SnSi3 [P3m1], ε_biax = -1% in the (0001) plane / PET-MAD-S 1.6 (machine-learned potential) / E_strain: 2.418 meV/atom / average in-plane normal stress (+ tensile, − compressive): -1.665 GPa
zinc-blende ZnS [F-43m], +1% [111] uniaxial strain / Stillinger-Weber (force field) / E_strain: 0.390 meV/atom / axial stress under uniaxial loading (tensile positive): 0.511 GPa
Si2GeSn [P-4m2], ε_biax = -1.5% in the (001) plane, all other strains zero / PBE / E_strain: 5.605 meV/atom / average in-plane normal stress (+ tensile, − compressive): -2.386 GPa
InAlN2 [R3m], +1.5% biaxial strain in the (0001) plane / PET-OMAD-S+D3(BJ) (machine-learned potential) / E_strain: 5.681 meV/atom / average in-plane normal stress (+ tensile, − compressive): 4.666 GPa
layered LiCoO2 [R-3m], -1.5% biaxial strain in the (0001) plane / PET-OMAD-S (machine-learned potential) / E_strain: 5.202 meV/atom / average in-plane normal stress (+ tensile, − compressive): -7.214 GPa
B2PSb [R3m], -3% [0001] uniaxial strain / MACE-MPA-0 (machine-learned potential) / E_strain: 8.786 meV/atom / axial stress under uniaxial loading (tensile positive): -6.191 GPa
antifluorite magnesium silicide, +1.2% [111] uniaxial strain / PBEsol / E_strain: 1.011 meV/atom / axial stress under uniaxial loading (tensile positive): 1.276 GPa
zinc-blende AlP [F-43m], +1% biaxial strain in the (001) plane / PBE / E_strain: 1.586 meV/atom / average in-plane normal stress (+ tensile, − compressive): 1.234 GPa
w-boron nitride, ε_biax = -3.6% in the (10-10) plane / PBE / E_strain: 54.80 meV/atom / average in-plane normal stress (+ tensile, − compressive): -42.35 GPa
HfSiC2 [R3m], uniaxial ε_[0001] = +2%, ε⊥ = 0 / MACE-MPA-0 (machine-learned potential) / E_strain: 4.388 meV/atom / axial stress under uniaxial loading (tensile positive): 5.000 GPa
H2CdO2 [P-3m1], -1.6% biaxial strain in the (0001) plane / PET-MAD-S 1.6+D3(BJ) (machine-learned potential) / E_strain: 2.476 meV/atom / average in-plane normal stress (+ tensile, − compressive): -2.580 GPa
3R-CuRhO2, ε_biax = -0.8% in the (0001) plane / MACE-MPA-0+D3(BJ) (machine-learned potential) / E_strain: 0.670 meV/atom / average in-plane normal stress (+ tensile, − compressive): -1.107 GPa